Calculated properties

Q: What does DFT (r2SCAN) give for rhombohedral La3Ni7Au2 [R-3m]?
A: The enthalpy of formation is -0.33 eV atom⁻¹.

Task: estimate the DFT (r2SCAN) result for the (11-1) surface of Ca2ScRuO6 [P21/c].
Answer: surface energy σ 1.39 J/m^2

Q: What does r²SCAN+rVV10 give for WO3 (−101) (monoclinic tungsten trioxide structure) with an Au (111) overlayer (remark: this method failed a lab check: a work of adhesion's change between two substrates)?
A: The work of separation W_sep is 0.39 J/m^2, the work of adhesion (lesser of the work of separation and twice the metal surface energy) is 0.39 J/m^2 and the equilibrium contact angle is 133 degrees.

Q: What does DFT (r2SCAN) give for monoclinic Cu2SiS3?
A: The hole Fröhlich coupling constant is 0.44 and the electron polaron coupling constant α is 0.22.

Q: What does DFT (r2SCAN) give for Na2MnCl4 [Pbam]?
A: The volumetric mass density is 2.56 g/cc, the formation energy ΔE_cp relative to the most competing phases is 7 meV per atom and the cohesive energy is 3.40 eV atom⁻¹.
Measurements on it find a density of 2.53 g/cm³ (Sr2PbO4 type, single crystal, flotation in toluene).

Task: estimate the DD-RSH-CAM result for the point defect Ca_i in monoclinic Ca3WO6 [P21/c] (remark: further charges may be stable).
Answer: ε(2+/+) − E_v 4.67 eV and E_c − ε(2+/+) 1.50 eV

Task: estimate the PBEsol, with HSE06's band energies result for CoAsS [P213].
Answer: acoustic-mode share of the resistance to electron transport, to the nearest 5 percent 5 %, electron transport relaxation time τ_e 44 fs, μ_n from full matrix elements, maximum over axes 30 cm2/V·s, magnitude of the Seebeck coefficient at an electron concentration of 10¹⁸ cm⁻³ in that model 620 uV/K, electron density-of-states effective mass (HSE06) 4.13 m₀ and percentage of hole resistivity due to acoustic phonon scattering (rounded to the nearest 5%) 5 %

Q: What does r²SCAN+rVV10 give for the Mössbauer signal from 155Gd nuclei in monoclinic GdMnCl6 [C2]?
A: The Gd isomer shift relative to the SmPd3 source is 0.51 mm/s, the quadrupolar coupling constant at the Gd nucleus is 3.53 mm/s, the main component V_zz of the EFG tensor at Gd is 8.02 ×10²¹ V/m² and the quadrupole asymmetry parameter for gadolinium is 0.24.

Task: estimate the hybrid DFT (HSE06) result for monoclinic Ba2Sr6Cu5Co3O24 [P2].
Answer: magnitude of the largest Co magnetic moment within atomic spheres 2.75 μ_B, magnitude of the largest Cu magnetic moment within atomic spheres 0.73 μ_B and magnitude of the largest O magnetic moment within atomic spheres 0.55 μ_B

Task: estimate the DFT (r2SCAN) result for hexagonal ReMnC [P63mc].
Answer: enthalpy of formation 0.12 eV atom⁻¹

Q: What does PET-OMat-S (machine-learned potential) give for the (100) facet of tetragonal LaPdGeP [P4/nmm] (film thickness 12.5 Å)?
A: The surface energy σ is 1.05 J/m^2.

Task: estimate the DFT (r2SCAN) result for orthorhombic Sc6BiP4 [Cmcm].
Answer: reflectance at a wavelength of 450 nm 42 %, reflectance at a wavelength of 550 nm 43 %, reflectance at a wavelength of 633 nm 42 % and reflectance at a wavelength of 650 nm 41 %

Task: estimate the DFT (r2SCAN) result for the point defect Sn_Ga in tetragonal ScRu2Ga2 [P4/mbm] (1/12 substitution).
Answer: electronic density of states near the Fermi level (within about 0.4 eV) 0.403 states/eV per atom

Q: What does DFT (r2SCAN) give for tetragonal Hf2MnPd9 [P4/mmm] (remark: metallic, and in good metals electrons carry most of the heat)?
A: The bulk modulus divided by modulus of rigidity is 2.29, the longitudinal wave velocity is 4.81 km/s, the transverse wave speed c_T is 2.53 km/s, the average speed of sound is 2.83 km/s, the Debye temperature (Θ_D) is 337 K and the κ_L,min is 0.88 W/(m K).

Q: What does DFT (r2SCAN) give for K3BaMg8Ga3F24 [Pm-3m]?
A: The magnetic moment is 0.00 μB/atom.

Q: What does DFT (r2SCAN) give for Hf3Fe2Ni [P4/mmm] (+1% uniaxial strain along [100])?
A: The V/N is 15.5 A^3/atom.

Task: estimate the DFT (r2SCAN) result for tetragonal LaSc5Rh4 [P4/mmm].
Answer: hyperbolic spectral bandwidth Δ(ħω) 0.00 eV and absorptive part ε_2 of the interband dielectric function averaged from 800 to 2500 nm 47

Q: What does SevenNet-l3i5+D3(BJ) (machine-learned potential) give for monoclinic BiSbAlS4I [Cm]?
A: The incompressibility is 29 GPa.

Q: What does DFT (r2SCAN) give for avogadrite (KBF4) [Pnma]?
A: The total (electronic + ionic) dielectric constant is 5.3.

Q: What does DFT (r2SCAN) give for orthorhombic Ca11Au4In9 [Cmmm]?
A: The density of states at the Fermi level with spin-orbit coupling is 0.41 per eV per atom.

Q: What does r²SCAN+rVV10 with HSE06 band edges give for LaOI on SnS2?
A: The band offset CBM(LaOI) − CBM(SnS2) is 2.44 eV.

Task: estimate the DFT (PBEsol) result for tetragonal PbS2 [P4/nmm] (fixed NpS2 cell) (remark: without LO-TO splitting).
Answer: top zone-centre optical mode 262 1/cm

Q: What does DFT (r2SCAN) give for GdFe4P12 [Im-3]?
A: The saturation magnetization is 0.31 T and the Fermi-level spin polarization is 72 %.

Task: estimate the DFT (r2SCAN) result for Sc2Ga3 [Cmcm].
Answer: Sc 3d contribution to N(E_F) in states per eV per Sc atom 0.77, Ga 4s contribution to N(E_F) in states per eV per Ga atom 0.018 and Ga 4p contribution to N(E_F) in states per eV per Ga atom 0.19